## Ni8Zn5HgGe2 (Cmmm, #65)
DFT (PBEsol) results
conventional cell volume: 388.1 Å³
number of formula units Z: 2

## C9H7N3OSe (P-1, #2)
r2SCAN+D3(BJ) results
conventional cell volume: 444.4 Å³
number of atoms in the cell: 42

## YVO4 (I4_1/amd, #141)
r2SCAN meta-GGA results
conventional cell volume (24 atoms): 319.4 Å³

## Mg3Ta2NbN6 (C2/m, #12)
r2SCAN+SOC results
conventional cell volume: 249.4 Å³
number of formula units Z: 2

## Ga2AlP2As (P3m1)
DFT (PBE) results
conventional cell volume: 130.5 Å³
number of formula units Z: 1

## Mg3Zn3S4Te2 (P3m1)
DFT (PBEsol) results
conventional cell volume (Z = 1): 285.7 Å³

## CdZn3Te4 (P3m1)
PBE+D4 results
conventional cell volume: 238.3 Å³
number of formula units Z: 1

## HfTi2O6 (C2/m, #12)
r2SCAN+rVV10 results
conventional cell volume: 204.8 Å³
number of atoms in the cell: 18
volume per atom: 11.38 Å³